Computed values

We ran r2SCAN+U, scaled to measurement on Cs3CaCl5 [I4/mcm] and found that its Mn²⁺ luminescence energy from r2SCAN+U is 2.33 eV.